Calculated properties

Sb7O5F11 (C2), at 7.5 GPa
functional: CAM-B3LYP
computed smallest direct gap: 7.979 eV

BeZn4SeTe4 (Imm2), +0.5% biaxial strain in the (100) plane
functional: GGA-PBEsol
computed smallest direct gap: 1.346 eV